Simulation summary

Within r2SCAN+rVV10, CaLaO2I (space group P21/m) is found to have an electron mass (along b) of 0.68 m_e, an electron mass (at 5° from c) of 0.84 m_e and an electron mass (at 5° from the normal to the bc plane) of 6.4 m_e. CoSb(PO₄)₂ (space group P1̄) was studied in r2SCAN+U, where its electron mass (at 6° from a) equals 1.2 m_e, its electron mass (at 3° from the normal to the ac plane) equals 1.9 m_e and its electron mass (at 6° from the normal to the ab plane) equals 2.7 m_e.